Calculated properties

## MnOsAs [P-62m]
DFT-r2SCAN results
calculated density: 11.83 g/cm^3
energy relative to competing phases: 207 meV per atom
cohesive energy E<sub>c</sub>: 4.83 eV per atom
total DOS at the Fermi energy: 0.29 per eV per atom

## CdClF [Pnma]
r2SCAN+D4 results
calculated density: 4.99 g/cm^3
energy relative to competing phases: 49 meV per atom